DFT results

CdZn4S5 (space group I-4, #82) was studied in r2SCAN, where its total magnetic moment per formula unit equals 0.00 μB.

LiAu2Zn (space group Fm-3m) was studied in r2SCAN, where its net moment equals 0.00 μB per formula unit.